Simulation summary

* Sc5IrIn4 (P4/mmm), +1% biaxial strain in the (001) plane: r²SCAN reflectance at 589 nm 51.49 %, refractive index at 589 nm 3.205, refractive index at 193 nm 0.826, extinction coefficient at 193 nm 2.354
* TiSe5 (Cmcm), -1.2% biaxial strain in the (010) plane: rev-vdW-DF2 reflectance at 589 nm 43.38 %, refractive index at 589 nm 2.591, refractive index at 193 nm 1.111, extinction coefficient at 193 nm 1.362
* Cs2Zn2BiP (P-6m2): r²SCAN reflectance at 589 nm 30.08 %, refractive index at 589 nm 3.111, extinction coefficient at 589 nm 0.948, refractive index at 193 nm 1.225, extinction coefficient at 193 nm 1.593
* SrCaRu2O6 (P4/mmm), on the lattice of SrCaSn2O6: PBEsol reflectance at 589 nm 19.62 %, refractive index at 589 nm 2.154, extinction coefficient at 589 nm 0.878, refractive index at 193 nm 1.682, extinction coefficient at 193 nm 1.291
* UNi4Zn (F-43m), +0.8% biaxial strain in the (001) plane: PBEsol reflectance at 589 nm 61.15 %, refractive index at 589 nm 3.738, extinction coefficient at 589 nm 4.005, refractive index at 193 nm 1.321, extinction coefficient at 193 nm 2.489
* 2H-WTe2, -1.5% uniaxial strain along [11-20]: MN12-SX reflectance at 589 nm 41.50 %, refractive index at 589 nm 4.373, extinction coefficient at 589 nm 1.016, refractive index at 193 nm 1.575, extinction coefficient at 193 nm 2.452
* WPtS3Se (Pm): r²SCAN reflectance at 589 nm 37.70 %, refractive index at 589 nm 2.741, extinction coefficient at 589 nm 1.898, refractive index at 193 nm 1.904, extinction coefficient at 193 nm 1.762
* rhombohedral KNbO3: HSE06 (remark: doubtful: two programs disagree under PBEsol) reflectance at 589 nm 12.91 %, refractive index at 193 nm 2.449, extinction coefficient at 193 nm 1.149 [observed: KNbO3 (Amm2): refractive index = 2.33 (at 633 nm)]